ZnRhMg (space group Pm) by DFT (PBEsol) → unit-cell volume 86.61 Å³, number of formula units Z 2
In₈AuNi₃ (space group Ibam) by DFT (PBEsol) → unit-cell volume (48 atoms) 906.4 Å³
In₆PtSr₂ (space group P3̄m1) by DFT (PBEsol) → unit-cell volume (9 atoms) 228.8 Å³
ordered In₀.₅Ga₀.₅N (space group Cm) by GFN1-xTB (tight binding) → unit-cell volume (16 atoms) 238.9 Å³
GaSrBa (space group F4̄3m) by hybrid DFT (HSE06) → unit-cell volume 517.4 Å³, number of atoms in the cell 12
Li₉B₁₀C₁₀ (space group R3̄m) by r²SCAN+D4 → unit-cell volume (hexagonal axes, Z = 3) 662.1 Å³
VFe6Ge (space group P4/mmm) by DFT (r2SCAN) → unit-cell volume 96.08 Å³, number of atoms in the cell 8, volume per atom 12.01 Å³
NbTa3C2 (space group C2/m) by rev-vdW-DF2 → unit-cell volume (24 atoms) 331.8 Å³